First-principles data

* ordered Hf0.5Zr0.5O2 [Pc], pair made of Al on the Hf site and C on the O site, ordered alloy: r2SCAN lowest energy found relative to the nearest pair (charge -3, 4.09 Å apart) -0.11 eV, lowest energy found relative to the nearest pair (charge -3, 4.17 Å apart) 0.07 eV, lowest energy found relative to the nearest pair (charge -3, 4.2 Å apart) -0.12 eV, lowest energy found relative to the nearest pair (charge -3, 4.24 Å apart) -0.13 eV, lowest energy found relative to the nearest pair (charge -3, 4.43 Å apart) -0.06 eV, lowest energy found relative to the nearest pair (charge -3, 4.48 Å apart) -0.04 eV
* HfWVTe6 [P3m1]: rev-vdW-DF2 density 8.210 g/cm³, mean distance to the nearest neighbour 2.777 Å, lattice constant a 3.729 Å, lattice constant c 19.80 Å, mean distance from the W site to its 6 nearest neighbours 2.766 Å
* SrNi2Ge2 [I4/mmm]: r2SCAN nearest neighbours (Ni–Ge) 2.35 Å, nearest neighbours (Sr–Ge) 3.29 Å
* MoFe2ZnN [P4/mmm]: r2SCAN largest spin moment within a sphere 2.34 μB, best other order less best altermagnet -52 meV per magnetic atom
* amorphous indium zinc oxide (In0.94Zn0.06O1.47): r2SCAN+rVV10 (remark: a learned potential made the glass) density 6.79 g/cm³
* Mn3SnC [Pm-3m]: r2SCAN permittivity at 633 nm (ε1) 3.9, permittivity at 633 nm (ε2) 18
* Sm2TbIn3Te6 [C2/m]: r2SCAN+rVV10 (remark: 4f levels left out) calculated band gap with spin-orbit coupling 0.00 eV
* NaCl2 [I4/mmm]: r2SCAN+D4 lowest optical phonon at the zone centre (negative if imaginary) 26.98 cm⁻¹, mean electronic relative permittivity 2.660, long-wavelength refractive index (mean over directions) 1.631, birefringence (extraordinary less ordinary index) 0.459
* ZrPd4Pt [Cmmm]: r2SCAN colour CIELAB (L*) 80, colour CIELAB (a*) -2, colour CIELAB (b*) -2, colour CIELAB (C*) 2
* (10-14) Ag2Nb4O11 surface [R-3c], terminated by 2 O, with Nb2O beneath, from the bulk band edges: r2SCAN surface electron affinity 4.3 eV
* CuPt-ordered Ga0.5Al0.5As: r2SCAN bulk over shear modulus 1.61, longitudinal sound speed 5.50 km/s, transverse sound speed 3.21 km/s, mean sound speed 3.56 km/s, Debye temperature 374 K, minimum lattice thermal conductivity 0.82 W/(m K)
* Mo3S4 [R-3]: r2SCAN vibrational free energy (50 K) 46 meV/atom, vibrational free energy (100 K) 44 meV/atom, vibrational free energy (200 K) 32 meV/atom, vibrational free energy (298 K) 10 meV/atom, vibrational free energy (600 K) -96 meV/atom, vibrational free energy (1000 K) -294 meV/atom
* Y7OsBr12 [R-3]: r2SCAN Curie temperature 30 K, mean field temperature 47 K, Curie Weiss temperature 39 K, magnon bandwidth 306 meV
* Sr4BiPt4O11 [P-1]: r2SCAN shifted to the HSE06 gap refractive index at long wavelengths 2.81, electronic permittivity 7.88, refractive index at 589 nm 2.56, birefringence at long wavelengths 0.339, birefringence at 589 nm 0.583, onset of direct absorption at 1 per μm 0.84 eV
* Cr4SnS8 [F-43m]: r2SCAN bulk modulus 60 GPa
* Sr3La2UN6 [C2/m]: r2SCAN energy above hull 0.0 meV/atom, cohesive energy 5.34 eV/atom, density 6.74 g/cm³, formation energy with spin-orbit coupling -1.409 eV/atom